First-principles data

Q: What does r2SCAN give for Y5Si2Sb (space group I4/mcm)?
A: The site moments (Si) is -0.04 μB and the site moments (Sb) is -0.05 μB.

Q: What does r2SCAN give for Ca$_3$Co$_4$Ga$_2$ (space group No. 12)?
A: The site moments (Ga) is -0.05 μB.

Task: estimate the r2SCAN+U result for Ba$_2$FeO$_6$Sr (space group No. 225).
Answer: site moments (Fe) 2.59 μB and site moments (O) 0.17 μB

Task: estimate the r2SCAN result for CdCs$_2$F$_6$Rb (space group No. 225).
Answer: site moments (Cd) 0.20 μB and site moments (F) 0.13 μB

Q: What does r2SCAN give for CoRh4Ga5 (space group P4/mmm)?
A: The site moments (Co) is 1.12 μB.

Task: estimate the r2SCAN+U result for F$_8$Mn$_2$V (space group No. 121).
Answer: site moments (Mn) 4.15 μB and site moments (V) 1.06 μB

Task: estimate the r2SCAN+rVV10 result for FrCeS2 (space group R-3m).
Answer: site moments (Ce) 0.99 μB

Q: What does r2SCAN give for NiPt2 (space group P21/c)?
A: The site moments (Ni) is 1.08 μB.

Q: What does r2SCAN+U give for KPbPu2Cl8 (space group P2/m)?
A: The site moments (Pu) is 5.12 μB.

Q: What does r2SCAN+U+rVV10 give for CaCl$_6$KMo (space group No. 163)?
A: The site moments (Mo) is 2.17 μB.

Task: estimate the r2SCAN result for Ni$_2$Pt$_8$Zn (space group No. 12).
Answer: site moments (Ni) 1.07 μB

Q: What does r2SCAN give for CeGaRh (space group No. 62)?
A: The site moments (Ce) is 0.82 μB and the site moments (Rh) is -0.04 μB.

Q: What does r2SCAN give for CaNbO$_3$ (space group No. 161)?
A: The site moments (Nb) is 0.09 μB.

Q: What does r2SCAN give for B$_2$EuO$_6$Sr$_2$ (space group No. 12)?
A: The site moments (Eu) is 6.65 μB.

Q: What does r2SCAN give for Cr23C6-type B$_6$Fe$_{23}$?
A: The site moments (B) is -0.22 μB.

Q: What does r2SCAN give for HSeU (space group No. 187)?
A: The site moments (U) is 2.26 μB and the site moments (Se) is -0.04 μB.

Q: What does r2SCAN+U give for CaCs$_2$I$_6$Pu (space group No. 225)?
A: The site moments (Pu) is 5.65 μB.

Q: What does r2SCAN+rVV10 give for Cs$_3$La$_2$PuSe$_6$ (space group No. 12)?
A: The site moments (Pu) is 4.84 μB.

Q: What does r2SCAN give for Al$_4$ScY$_5$ (space group No. 123)?
A: The site moments (Sc) is 0.85 μB.

Task: estimate the r2SCAN result for Ti2TaVC4 (space group P2/m).
Answer: site moments (V) 0.30 μB

Q: What does r2SCAN+rVV10 give for HfMn$_2$Se$_6$Tl$_3$ (space group No. 12)?
A: The site moments (Mn) is 4.26 μB and the site moments (Hf) is 0.05 μB.

Q: What does r2SCAN+U+rVV10 give for Cl$_5$FeNi (space group No. 15)?
A: The site moments (Ni) is -1.65 μB and the site moments (Fe) is 3.89 μB.

Q: What does r2SCAN give for PuMg2CrH8 (space group P-3m1)?
A: The site moments (Pu) is 4.54 μB and the site moments (Cr) is -0.93 μB.

Task: estimate the r2SCAN result for Fe$_2$Pd$_9$Sn (space group No. 123).
Answer: site moments (Fe) 3.59 μB

Q: What does r2SCAN+U give for CoMgMn$_3$O$_8$ (space group No. 166)?
A: The site moments (Co) is -2.63 μB and the site moments (Mn) is 2.69 μB.

Q: What does r2SCAN+rVV10 give for Cl$_6$CsPbPu (space group No. 1)?
A: The site moments (Pu) is 4.70 μB.

Task: estimate the r2SCAN result for AmBiCl$_2$O$_2$ (space group No. 99).
Answer: site moments (Am) 5.47 μB

Task: estimate the r2SCAN result for VCoRh2 (space group P4/mmm).
Answer: site moments (V) -1.01 μB, site moments (Co) 2.03 μB and site moments (Rh) 0.41 μB

Task: estimate the r2SCAN result for Co$_3$Ni (space group No. 221).
Answer: site moments (Co) 1.99 μB and site moments (Ni) 0.70 μB

Q: What does r2SCAN give for TiTcBe4 (space group F-43m)?
A: The site moments (Tc) is 0.08 μB.

Q: What does r2SCAN+rVV10 give for CsF$_2$NpSe (space group No. 63)?
A: The site moments (Np) is 3.25 μB and the site moments (Se) is -0.05 μB.

Task: estimate the r2SCAN result for Sc2ZrCo5B2 (space group P4/mbm).
Answer: site moments (Sc) -0.03 μB